Simulation summary

Within r2SCAN+rVV10, BaCoP (space group P4/nmm) is found to have a density of electronic states at εF of 0.46 per eV per atom.
TiW2AlC2 (space group #194) was studied in r²SCAN, where its density of electronic states at εF equals 0.45 per eV per atom.
Within r²SCAN, CaMg4Zn2 (space group P42/mnm) is found to have a density of electronic states at εF of 0.55 per eV per atom.
Within r2SCAN+rVV10, La4RhPTe2 (space group P2/m) is found to have a density of electronic states at εF of 0.81 per eV per atom.
Within r²SCAN, Ca3RhN3 (space group #176) is found to have a density of electronic states at εF of 0.53 per eV per atom.
BaAu2SbAs (space group P21/m) was studied in r2SCAN+rVV10, where its density of electronic states at εF equals 0.38 per eV per atom.
Ag14AuBi (space group #38) was studied in r²SCAN, where its density of electronic states at εF equals 0.28 per eV per atom.
Within r²SCAN, LaMg4Ru (space group #51) is found to have a density of electronic states at εF of 0.60 per eV per atom.
Within r2SCAN+rVV10, Ba2IrPtN (space group #123) is found to have a density of electronic states at εF of 0.20 per eV per atom.
Sr2Pd4In3Sb (space group #115) was studied in r²SCAN, where its density of electronic states at εF equals 0.37 per eV per atom.
Y6AuTe3S2 (space group #12) was studied in r2SCAN+rVV10, where its density of electronic states at εF equals 0.39 per eV per atom.
Within r²SCAN, Ca3Cd2Tl (space group #65) is found to have a density of electronic states at εF of 0.53 per eV per atom.
Hf3Ti2Sb3 (space group #193) was studied in r²SCAN, where its density of electronic states at εF equals 0.80 per eV per atom.
PdAu3Zn8 (space group #1) was studied in r²SCAN, where its density of electronic states at εF equals 0.25 per eV per atom.
ordered Cr2Sn0.5Ge0.5C (space group #187) was studied in r²SCAN, where its density of electronic states at εF equals 0.49 per eV per atom.
Within r²SCAN, Ca8InGa2 (space group Immm) is found to have a density of electronic states at εF of 0.30 per eV per atom.
Within r²SCAN, SrPt4Ga6 (space group #187) is found to have a density of electronic states at εF of 0.38 per eV per atom.
Within r²SCAN, Y2NiAuAl6 (space group #99) is found to have a density of electronic states at εF of 0.36 per eV per atom.
Sc2Ni2Rh4P (space group #139) was studied in r²SCAN, where its density of electronic states at εF equals 0.63 per eV per atom.
Within r²SCAN, TiTaCu2Si4 (space group P4mm) is found to have a density of electronic states at εF of 0.17 per eV per atom.
Within r²SCAN, Ti2MnGe2 (space group P4/mbm) is found to have a density of electronic states at εF of 0.50 per eV per atom.
Y2Ni4AgGe3 (space group P-4m2) was studied in r²SCAN, where its density of electronic states at εF equals 0.63 per eV per atom.
Within r²SCAN, Ti6In2S (space group P-62m) is found to have a density of electronic states at εF of 0.66 per eV per atom.
MgPtCuZn (space group #216) was studied in r²SCAN, where its density of electronic states at εF equals 0.30 per eV per atom.